DFT results

[r²SCAN+rVV10] Ta(110) on LaScO3(001) (orthorhombic perovskite structure) (remark: this method failed a lab check: a work of adhesion's change between two substrates): interfacial cleavage energy = 2.31 J/m^2, W_ad (capped at 2γ_metal) = 2.31 J/m^2, contact angle (CA) = 101 degrees